Calculated properties

Q: What does DFT (PBEsol) give for calcite-type ScBO₃?
A: The cell volume (hexagonal axes) is 299.3 Å³ and the number of formula units Z is 6.

Task: estimate the MACE-MPA-0 (machine-learned potential) result for Sn₄PbSe₅ [I4/mmm, No. 139].
Answer: cell volume (Z = 2) 563.5 Å³

Task: estimate the SevenNet-0 (machine-learned potential) result for Zr3VSb2As2 [P-6m2].
Answer: cell volume (Z = 2) 343.1 Å³ and volume per atom 21.44 Å³

Q: What does DFT (r2SCAN) give for IrNi₃Ca₂As₄ [P4̄m2, No. 115]?
A: The cell volume (10 atoms) is 165.5 Å³ and the volume per atom is 16.55 Å³.

Task: estimate the DFT (r2SCAN) result for Cu2Sb-type AlMnGe [P4/nmm, No. 129].
Answer: cell volume (6 atoms) 89.04 Å³

Task: estimate the DFT (r2SCAN) result for RuTaSi [Ima2, No. 46].
Answer: cell volume (36 atoms) 522.7 Å³

Q: What does DFT (r2SCAN) give for Zn₃Ni₆V [P2₁/m, No. 11]?
A: The cell volume is 227.0 Å³ and the number of atoms in the cell is 20.

Q: What does DFT (PBEsol) give for luzonite-type Ga₃InAs₄?
A: The cell volume is 191.8 Å³ and the number of formula units Z is 1.